We ran r²SCAN with the gap of HSE06, with independent particles on LiBC [P6_3/mmc] and found that its film extinction coefficient at 248 nm is 1.26 and its film refractive index at 248 nm is 1.96.
When Os2ZrSc [Fm-3m] is calculated with r²SCAN, with independent particles, the film extinction coefficient at 248 nm is 3.39 and the film refractive index at 248 nm is 2.29.
When AuSc2 [Pnma] is calculated with r²SCAN, with independent particles, the film extinction coefficient at 248 nm is 1.29 and the film refractive index at 248 nm is 1.89.